r²SCAN predicts that NiWN2 in P63/mmc has a unit cell volume of 76.24 Å³ and a number of atoms in the cell of 8. r²SCAN gives ilmenite-type sodium niobate in R-3, no. 148 a unit cell volume (hexagonal axes, Z = 6) of 384.0 Å³.